First-principles data

HSE06 predicts that LiPd2Cu9 in P-3m1 has a volume of the conventional unit cell (Z = 1) of 151.9 Å³.

PBEsol predicts that Mg4Pt5Al in P4/mmm has a unit cell volume of 151.5 Å³ and a number of atoms in the cell of 10.

r2SCAN gives Na4Rh3IrSe8 in R-3m a unit cell volume (hexagonal axes, 48 atoms) of 979.2 Å³.

PET-OMat-S (machine-learned potential) predicts that Ta3NbP4 in C2 has a cell volume of 255.8 Å³ and a number of formula units Z of 2.

MACE-MPA-0 (machine-learned potential) predicts that defect chalcopyrite HgAl2Se4 has a unit cell volume (Z = 2) of 378.1 Å³.

rev-vdW-DF2 gives SnSi3S4Te4 in P1 a unit cell volume of 356.7 Å³ and a number of formula units Z of 1.

LAK predicts that PtPdSi in F-43m has a unit cell volume (Z = 4) of 191.5 Å³.

r2SCAN gives Pb2AlNbO6 in Fm-3m a unit cell volume (Z = 4) of 483.1 Å³ and a volume per atom of 12.08 Å³.

r2SCAN+rVV10 gives Ta2Cr in I4/mmm a cell volume V (6 atoms) of 94.38 Å³.

PET-OMat-S+D3(BJ) (machine-learned potential) predicts that AgZn2InSe4 in I-42m has a volume of the conventional unit cell of 401.8 Å³ and a number of atoms in the cell of 16.

rigid-ion Morse (force field) gives TiGeO4 in Cmmm a unit-cell volume (12 atoms) of 119.1 Å³.

PBEsol predicts that high quartz (silicon dioxide) has a volume of the unit cell (9 atoms) of 124.1 Å³.

PET-OMat-S (machine-learned potential) gives TiMoTaC3 in C2 a conventional cell volume (Z = 2) of 127.2 Å³.

r2SCAN predicts that Cr5Se6S2 in P-3m1 has a cell volume of 258.3 Å³, a number of formula units Z of 1 and a volume per atom of 19.87 Å³.

r2SCAN predicts that TiTe5 in Cmmm has a cell volume of 360.4 Å³ and a number of formula units Z of 2.

PBEsol predicts that Li2CuBr3 in P-3m1 has a cell volume V of 116.9 Å³ and a number of formula units Z of 1.